HSE06 with spin–orbit coupling gives conduction electrons in BaNb2O11V2 (R-3m) a peak relaxation-time-normalized power factor at 300 K of 8.7 ×10¹⁰ W/(m K² s), a peak relaxation-time-normalized power factor at 600 K of 28 ×10¹⁰ W/(m K² s) and a peak relaxation-time-normalized power factor at 900 K of 41 ×10¹⁰ W/(m K² s). r2SCAN with spin–orbit coupling predicts that holes in BaLaAuS3 (Cmcm) has a maximum power factor divided by relaxation time at 300 K with a Seebeck coefficient magnitude of at least 100 μV/K of 4.6 ×10¹⁰ W/(m K² s). r2SCAN+rVV10 predicts that ordered Hg0.5Cd0.5Se (Cm) (remark: without LO-TO splitting) has a top zone-centre optical mode of 189 1/cm. r2SCAN predicts that MgPdAg14 (Amm2) has a ρλ figure of merit along the worst transport axis of 15.1 ×10⁻¹⁶ Ω m². r2SCAN gives the (10-12) face of HgN2Ti3 (P63/mmc) a specific surface energy of 1.82 J/m^2. r2SCAN gives Al3Ca3P (P21/m) a σ_abs/V for a small spherical nanoparticle in water at λ = 400–700 nm of 15 μm²/μm³ and a σ_abs/V for a small spherical nanoparticle in water at λ = 700–1350 nm of 5.7 μm²/μm³. r2SCAN gives Mn3P4Ru3Zn (P-6m2) an average QTAIM charge of Mn of 0.80 e, an average QTAIM charge of Ru of -0.15 e, an average QTAIM charge of Zn of 0.72 e and an average QTAIM charge of P of -0.66 e. r2SCAN+rVV10 predicts that the (011) surface of La3ZnO (Imma) (ending in half a plane of O over La) has a specific surface energy of 1.15 J/m^2. r2SCAN predicts that Co4Fe3Ge (Im-3m) has a max. atomic moment of 3.13 μB, a Js of 1.97 T, an unsigned degree of spin polarisation at EF of 15 % and a magnetic energy difference ΔE = E_other − EFM (lowest-energy other order) of 194 meV per magnetic atom. TASK gives Hf3O10Sr4 (I4/mmm) a hole eff. mass (directional harmonic avg.) of 1.428 mₑ. r2SCAN predicts that Co7Fe (Immm) has a mean Fe Bader volume of 10.6 Å3 and a mean Co Bader volume of 11.1 Å3. HSE06 predicts that TlPbCeCl6 (P-31c) has a calculated E_gap of 4.83 eV.